Calculated properties

crystal, method, remark, largest atomic moment [μB], magnetisation [T], lab value
CdI2-type iron dichloride, r2SCAN+rVV10, the magnetic order is undecided, 3.55, 0.74, "FeCl2 (hexagonal, R-3m): ordered moment = 4.4 μB (for Fe, neutron diffraction); FeCl2 (phase not stated): saturation magnetisation = 0.758 T (single crystal, along c, 1.3 K, field-induced saturation of a metamagnet)"